Computed values

| Compound | Symmetry | Method | Result |
|---|---|---|---|
| Zn2PN3 | Cmc2_1 | r2SCAN meta-GGA | conventional cell volume (24 atoms) 250.8 Å³ |
| Li2O (lithium oxide) | P-31m | r2SCAN meta-GGA | cell volume (Z = 3) 82.62 Å³ |
| NaTi2Ta4Bi2 | I4/mmm | r2SCAN meta-GGA | cell volume V (18 atoms) 373.3 Å³ |
| NaYHg2 | Fm-3m | r2SCAN meta-GGA | volume of the conventional unit cell 382.6 Å³; number of formula units Z 4 |
| Ni2MnSe4 | C2/m | r2SCAN+rVV10 | volume of the conventional unit cell (14 atoms) 249.9 Å³ |
| Li5MgAu6 | P2/m | r2SCAN meta-GGA | volume of the unit cell 183.2 Å³; number of formula units Z 1 |
| Na4IBr3 | Pm-3m | TPSS | cell volume 234.7 Å³; number of atoms in the cell 8; volume per atom 29.34 Å³ |
| Rb2NpO2Br4 | C2/m | r2SCAN+U | cell volume 571.3 Å³; number of atoms in the cell 18 |
| BaMg30B42 | P-62m | r2SCAN meta-GGA | cell volume (Z = 1) 891.3 Å³ |
| Ag2HgBr4 | I-4 | r2SCAN meta-GGA | unit cell volume 444.6 Å³; number of formula units Z 2 |
| BaPtO3 (barium platinate) | Cmcm | SCAN+rVV10 | cell volume (Z = 4) 270.9 Å³; volume per atom 13.54 Å³ |
| YSc2Al2N5 | R3m | r2SCAN meta-GGA | cell volume (hexagonal axes, Z = 3) 323.7 Å³ |
| Sc2RhZn | P4/mmm | DFT (PBEsol) | conventional cell volume (4 atoms) 68.61 Å³ |
| SrPd2Sb | R-3m | PET-OMAD-S (machine-learned potential) | cell volume (hexagonal axes, 12 atoms) 279.0 Å³ |
| MgZnO2 | P-4m2 | DFT (PBEsol) | conventional cell volume (4 atoms) 47.39 Å³ |
| ZnCN2 (zinc cyanamide) | R-3m | DFT-LDA | unit-cell volume (hexagonal axes) 122.2 Å³; number of formula units Z 3 |